Computed values

| Crystal | Space group | Functional | Remark | Result |
|---|---|---|---|---|
| LiMg2Cr8GaC4 | No. 40 | r²SCAN | - | magnetic moment per formula unit 0.00 μB |
| Rb3MgMn2F9 | P63/mmc | r²SCAN | - | total magnetic moment 0.00 μB per formula unit |
| Cs3RbIr2Cl2Br10 | Pmm2 | r²SCAN | another spin order may be lower | net moment 2.00 μB/formula unit |
| Fe2CrCSn | No. 123 | MGGAC | another spin order may be lower | total magnetic moment per formula unit 5.94 μB |
| Ge2AsTe3 | No. 71 | r2SCAN+rVV10 | - | total spin moment per formula unit 0.00 μB |
| thortveitite-type manganese pyrophosphate | No. 12 | HSE06 | in its own antiferromagnetic order | magnetic moment 0.00 μB per formula unit |
| Mo2O3 (molybdenum(III) oxide) | No. 167 | r2SCAN+U | - | magnetic moment 0.00 μB/formula unit |
| CoAl (cobalt aluminide) | No. 156 | PBE | another spin order may be lower | total magnetic moment 1.2 μB per formula unit |
| vanadium iridium gallium telluride (V3IrGaTe8) | No. 160 | TM | another spin order may be lower | magnetic moment per formula unit 1.54 μB |
| RaSeS | No. 11 | r2SCAN+rVV10 | - | magnetic moment 0.00 μB per formula unit |
| Rh-Co-Ni compound RhCo5Ni4 | No. 156 | PBEsol | another spin order may be lower | net magnetic moment 11.39 μB per formula unit |
| KCdCl3 (potassium cadmium trichloride) | No. 62 | HSE06+D3 | - | net moment m per formula unit 0.00 Bohr magnetons |
| MnVP2O8 | No. 11 | r²SCAN | - | net moment m per formula unit 6.0 Bohr magnetons |
| HfGeSi | No. 43 | r2SCAN+rVV10 | - | magnetic moment 0.00 μB per formula unit |
| cesium gallium fluoride (Cs2GaF5) | No. 123 | HSE06 | - | net moment per formula unit 0.00 μB |
| Ni-Fe compound NiFe | No. 221 | r2SCAN+rVV10 | - | magnetic moment 3.82 μB per formula unit |
| lithium tantalum niobium oxide (Li4Ta3NbO12) | No. 146 | r²SCAN | - | total spin moment 0.00 μB per formula unit |
| Y12Ni6Ag | Im-3 | r²SCAN | - | total spin moment 3.54 μB per formula unit |
| Ba3Mn2RuO9 | C2/m | r2SCAN+U | - | net magnetic moment 0.00 μB/formula unit |
| potassium nickel oxide (K2Ni2O3) | No. 199 | r2SCAN+U | - | total magnetic moment per formula unit 0.00 μB |
| SnBiSbTe | No. 160 | r2SCAN+rVV10 | - | total magnetic moment per formula unit 0.00 μB |
| WCoAs | P4/nmm | PBE | - | total spin moment per formula unit 0.20 μB |
| beryllium gallium telluride (BeGa2Te2) | No. 141 | r²SCAN | - | total spin moment 0.00 μB per formula unit |
| Li-Y-Ga compound Li2YGa | No. 225 | PBE | - | net moment 0.00 μB/formula unit |
| mercury gallium fluoride (HgGa2F6) | No. 227 | r2SCAN+rVV10 | - | magnetic moment 0.00 μB per formula unit |
| Co-W compound CoW | No. 221 | LDA | not the ground state | total spin moment 0.00 μB/formula unit |
| CeTe3 (cerium tritelluride) | No. 63 | BEEF-vdW | in its own antiferromagnetic order | net moment per formula unit 0.00 μB |
| 1T-vanadium diselenide | - | r2SCAN+rVV10 | - | total spin moment per formula unit 1.09 μB |
| barium iron sulfide (BaFe2S3) | No. 63 | r²SCAN | - | total spin moment per formula unit 0.00 μB |
| strontium gold arsenide (Sr2Au3As) | No. 69 | r²SCAN | - | magnetic moment 0.00 μB per formula unit |
| NdOBr | P4/nmm | PBEsol+SOC | doubtful: the differences between the cells may be largely numerical noise or rounding; other calculations of this phase find no net moment | net magnetic moment 2.95 μB per formula unit |
| lanthanum manganese iron arsenide (La2MnFe3As4) | No. 115 | PBEsol | not the ground state | magnetic moment per formula unit 4.04 μB |